According to HSE06+D3, N<sub>2</sub>S<sub>3</sub>Cl (#61) has a calculated band gap of 1.9 eV.